DFT results

The (001) surface plane of orthorhombic Co2PbSnTa2W2 in Pmma, no. 51 was studied in r2SCAN, where its surface formation energy equals 0.1 J m-2.
rhombohedral Ga2MgN2 in R-3m, no. 166 was studied in HSE06, where its computed minimum vertical gap between the valence and conduction bands equals 2.76 eV.
A Sn atom occupying an In lattice site in tetragonal AgInTiZn in P4mm, no. 99 (1 of 8 replaced) was studied in r2SCAN+D3(BJ)-ATM, where its mean density of states in a window of roughly ±0.4 eV centred on EF equals 0.514 states/eV per atom.
Within r2SCAN, tetragonal Au2MgRh in I4/mmm, no. 139 is found to have a 450 nm reflectance of 54 %, a 550 nm reflectance of 55 %, a 633 nm reflectance of 59 % and a 650 nm reflectance of 59 %.
hexagonal KPZn in P6_3/mmc, no. 194 was studied in LDA (remark: without LO-TO splitting), where its highest-frequency Γ mode without LO–TO splitting equals 342 1/cm.
monoclinic Cu2MnS2SnTe2 in C2, no. 5 was studied in r2SCAN, where its Pugh ratio (K/G) equals 2.61, its longitudinal sound velocity equals 4.10 km s⁻¹, its transverse elastic wave velocity vt equals 2.06 km s⁻¹, its average sound velocity equals 2.31 km s⁻¹, its θD equals 237 K and its minimum lattice thermal conductivity κ_min equals 0.54 W/(m K).
tetragonal CSc2ZnZr in P4/mmm, no. 123 was studied in r2SCAN, where its average interband dielectric loss factor ε″ over the 800–2500 nm band equals 18.
RbSrCl3 in Pm-3m was studied in r2SCAN+rVV10, where its elastic constant C11 equals 61.0 GPa, its elastic constant C12 equals 5.9 GPa and its elastic constant C44 equals 5.4 GPa.
Within PET-OMat-S (machine-learned potential), Zr2PtSi2 in P4/mbm is found to have a softest optical mode frequency at q = 0 (negative if unstable) of 72.71 1/cm.
KCuTiSeS2 in P21/m was studied in r2SCAN, where its absorptive part of the interband relative permittivity at 3 eV equals 3.6 and its absorptive part of the interband relative permittivity at 5 eV equals 6.1.
cubic GdInPt4 in F-43m, no. 216 was studied in r2SCAN, where its average atomic basin volume of gadolinium from Bader analysis equals 15.9 Å^3, its average atomic basin volume of platinum from Bader analysis equals 19.0 Å^3 and its average atomic basin volume of indium from Bader analysis equals 17.9 Å^3.
Electrons in SrH4P2O6 in P-1 was studied in HSE06 with spin–orbit coupling, where its S (900 K, doping 1e+18 cm⁻³) equals -798 μV K⁻¹, its S (900 K, doping 1e+19 cm⁻³) equals -600 μV K⁻¹, its S (900 K, doping 1e+20 cm⁻³) equals -402 μV K⁻¹ and its S (900 K, doping 1e+21 cm⁻³) equals -204 μV K⁻¹.
LaCuC in C2/m was studied in r2SCAN, where its average atomic basin volume of lanthanum from Bader analysis equals 22.0 Å^3, its average atomic basin volume of copper from Bader analysis equals 19.6 Å^3 and its average atomic basin volume of carbon from Bader analysis equals 15.0 Å^3.
orthorhombic CuGa3Sr2 in Pmm2, no. 25 was studied in r2SCAN, where its electron-phonon resistivity at 300 K equals 33 μΩ cm.
Within r2SCAN, Zr3Cu4Zn4 in Immm is found to have a computed bandgap of 0.0 eV.
Within r2SCAN, orthorhombic Ir5TiV2 in Pbam, no. 55 is found to have an average atomic basin volume of titanium from Bader analysis of 8.8 Å^3, an average atomic basin volume of vanadium from Bader analysis of 9.0 Å^3 and an average atomic basin volume of iridium from Bader analysis of 17.3 Å^3.
Within r2SCAN+rVV10, monoclinic C7H4ClFO in P2_1/c, no. 14 is found to have an electron effective mass along a of 3.6 mₑ, a me*[010] of 14 mₑ and an electron effective mass perpendicular to the ab plane of 38 mₑ.
monoclinic AgBa2Cu3O4 in C2/m, no. 12 (-2% strain applied along the [010] axis) was studied in LDA, where its computed bandgap equals 1.6 eV.
Within r2SCAN, orthorhombic H5LuOs in Cmcm, no. 63 is found to have an electron DOS mass mde of 2.3 mₑ, an effective density of states in the conduction band at 300 K of 9e+19 cm^-3, an energy separation to the next conduction band of 0.67 eV, an effective mass of holes of 1.3 mₑ, a DOS effective mass m*_DOS (holes) of 6.4 mₑ and an effective density of states for holes at T = 300 K of 4.1e+20 cm^-3.
Within r2SCAN+rVV10 with HSE06 band edges, a xenon difluoride (101) [I4/mmm]/barium stannate (100) [Pm-3m] stack is found to have a valence band offset ΔEv (positive if lower in BaSnO3) of -2.11 eV and a conduction band offset ΔEc (positive if lower in BaSnO3) of -0.817 eV.
monoclinic Cu2S3Si was studied in r2SCAN+rVV10, where its volumetric mass density equals 4.05 g/cc, its decomposition energy (negative if stable) equals 3 meV/atom and its crystal binding energy relative to isolated atoms equals 4.27 eV/atom. Measurements on it find a density of 3.63 g/cm³ (low-temperature).
Within rVV10, monoclinic MnSe5Ta in P2_1/m, no. 11 (remark: not the ground state) is found to have an atomic volume of 23 Å³/atom.
orthorhombic CMo2 (+1.5% (100) biaxial strain) was studied in MACE-MPA-0 (machine-learned potential), where its atomic volume equals 13 Å³/atom.
Within r2SCAN, Nb6Mo5Ge in Immm is found to have a real relative permittivity (n² − k²) at 633 nm of -0.59 and an imaginary relative permittivity (2nk) at 633 nm of 34.